Computed values

formula & space group & system & functional & result \\
\hline
La$_{3}$YO$_{6}$ & R-3 & 600 K & r2SCAN & median mean free path of heat carriers 41 nm; median speed of heat-carrying phonons 2.6 km s⁻¹; κ-weighted median phonon relaxation time 12 ps \\
CaLaBiTe & R3m & - & HSE06 with spin–orbit coupling & a-axis electrical conductivity per relaxation time σ/τ of the undoped material at 300 K 0.11 ×10¹⁸ per Ω m s; a-axis electrical conductivity per relaxation time σ/τ of the undoped material at 600 K 1.1 ×10¹⁸ per Ω m s; a-axis electrical conductivity per relaxation time σ/τ of the undoped material at 900 K 3.2 ×10¹⁸ per Ω m s; intrinsic σ/τ along c at 300 K 0.099 ×10¹⁸ per Ω m s; intrinsic σ/τ along c at 600 K 1.1 ×10¹⁸ per Ω m s; intrinsic σ/τ along c at 900 K 3.2 ×10¹⁸ per Ω m s \\
PtGe$_{2}$Te$_{2}$S$_{2}$ & C2/m & - & r²SCAN+rVV10 & computed lowest direct bandgap 0.50 eV; computed band gap including spin-orbit coupling 0.22 eV \\
FeRuIr2 & P4/mmm & - & r2SCAN & average QTAIM charge of Fe 0.70 e; average QTAIM charge of Ru 0.29 e; average QTAIM charge of Ir -0.50 e \\
InAl$_{5}$P$_{3}$Sb$_{3}$ & P3m1 & -0.8% biaxial strain parallel to (0001) & PBEsol & average DOS within approximately ±0.4 eV of the Fermi level 0.101 states/eV per atom; E$_{strained}$ − E$_{unstrained}$ 1.237 meV per atom; average in-plane stress (tensile positive) -1.001 GPa \\
BaGdCuTe$_{3}$ & Cmcm & 300 K & r²SCAN+rVV10 & median group speed of heat-carrying modes in the direction of best heat conduction 1.4 km s⁻¹; median phonon lifetime (heat-carrying modes, κ$_{max}$ direction) 11 ps \\
Y4CuTe2Se & P2/m & - & r²SCAN+rVV10 & Te 5p orbital occupancy per atom 4.5; occupied Te 5p band centre relative to E$_{F}$ -3.94 eV; Se 4p orbital occupancy per atom 4.6; occupied Se 4p band centre relative to E$_{F}$ -4.80 eV \\
ilmenite-type calcium stannate & - & Cr$_{\mathrm{Sn}}$ defect & r²SCAN with HSE06 band edges & ZPL (e⁻ capture at q = +1) 2.89 eV; lattice relaxation energy for electron capture by the +1 charge state 1.07 eV; avg. phonon energy (e⁻ capture at q = +1) 75 meV; lower limit on the Huang–Rhys factor for electron capture by a center of charge +1 14.4; luminescence band maximum for radiative capture of an electron by the defect with charge +1 1.81 eV \\